Calculated properties

According to DFT (r2SCAN), Y$_6$BSe$_5$ (C2/m, No. 12) has a ρλ figure of merit along the worst transport axis of 22.0 ×10⁻¹⁶ Ω m².
According to DFT (r2SCAN), YMg$_2$Al$_2$ (I4/mmm, No. 139) has a ρλ figure of merit along the worst transport axis of 20.1 ×10⁻¹⁶ Ω m².
According to DFT (r2SCAN), TiMnSi4 (P2) has a ρλ figure of merit along the worst transport axis of 51.8 ×10⁻¹⁶ Ω m².
At the DFT (r2SCAN) level, Cu$_5$Au$_7$Sn (Imm2, No. 44) shows a ρλ figure of merit along the worst transport axis of 18.3 ×10⁻¹⁶ Ω m².
At the DFT (r2SCAN) level, K3Ba2CeO6 (C2/m) shows a ρλ figure of merit along the worst transport axis of 160 ×10⁻¹⁶ Ω m² and a degree of spin polarization of the current of -100 %.
At the DFT (r2SCAN) level, YPd$_4$Ga$_8$ (I4/mmm, No. 139) shows a ρλ figure of merit along the worst transport axis of 20.5 ×10⁻¹⁶ Ω m².
At the DFT (r2SCAN) level, Zr$_2$Ag$_3$Au$_2$ (Cmmm, No. 65) shows a ρλ figure of merit along the worst transport axis of 27.4 ×10⁻¹⁶ Ω m².
At the DFT (r2SCAN) level, CaCuGa (Imm2, No. 44) shows a ρλ figure of merit along the worst transport axis of 24.6 ×10⁻¹⁶ Ω m².